Calculated properties

Within r2SCAN+rVV10, O6Rh2SnZn (C2/m) is found to have a unit cell volume of 912.8 Å³ and a number of atoms in the cell of 80.
Within LDA, BiFNa2Sr (P4/mmm) is found to have a unit cell volume (Z = 1) of 112.7 Å³.
Within SevenNet-0 (machine-learned potential), In3O6Sc (R3) is found to have a unit cell volume (hexagonal axes) of 389.2 Å³ and a number of formula units Z of 3.
Within rev-vdW-DF2, HfGeTe (P4/nmm) is found to have a unit cell volume of 127.5 Å³ and a number of atoms in the cell of 6.
Within r2SCAN, CaLa2IrO6 (P21/c) is found to have a unit cell volume of 274.8 Å³, a number of atoms in the cell of 20 and a volume per atom of 13.74 Å³.
Al2As3Ga2P (Amm2) was studied in PET-MAD-S 1.6+D3(BJ) (machine-learned potential), where its unit cell volume equals 350.5 Å³ and its number of atoms in the cell equals 16.
Au2GaMg8 (Immm) was studied in r2SCAN, where its unit cell volume equals 431.0 Å³ and its number of atoms in the cell equals 22.
Within r2SCAN, InGa5P3As3 (Pmm2) is found to have a unit cell volume (Z = 1) of 268.0 Å³.
Within PBEsol, Cu2SiTi (P4/mmm) is found to have a unit cell volume of 51.15 Å³ and a number of atoms in the cell of 4.
Within SevenNet-0+D3(BJ) (machine-learned potential), Ba3S5Si (P-43m) is found to have a unit cell volume (9 atoms) of 278.8 Å³.
Within LDA, Li7Mg (P-6m2) (remark: doubtful: the k-mesh, or the interpolation on it, may be too coarse) is found to have a unit cell volume of 150.8 Å³, a number of formula units Z of 1 and a volume per atom of 18.85 Å³.
N3SrW (P1) was studied in r2SCAN+rVV10, where its unit cell volume (Z = 2) equals 141.6 Å³.